| compound | space group | theory | result |
|---|---|---|---|
| C17H13Cl2NO4 | P-1, no. 2 | r2SCAN+rVV10 | average Bader volume of C 9.4 Å³; average Bader volume of H 6.1 Å³; average Bader volume of O 15.2 Å³; average Bader volume of N 15.0 Å³; average Bader volume of Cl 30.5 Å³ |
| CsTh2P3O12 | C2/c, no. 15 | r2SCAN | average Bader volume of Cs 31.9 Å³; average Bader volume of Th 17.0 Å³; average Bader volume of P 2.8 Å³; average Bader volume of O 14.7 Å³ |
| C18H18O4 | P-1, no. 2 | r2SCAN+rVV10 | average Bader volume of C 9.8 Å³; average Bader volume of H 6.1 Å³; average Bader volume of O 16.4 Å³ |
| Os2BiO6 | C2/c, no. 15 | r2SCAN | average Bader volume of Bi 18.2 Å³; average Bader volume of Os 10.7 Å³; average Bader volume of O 11.3 Å³ |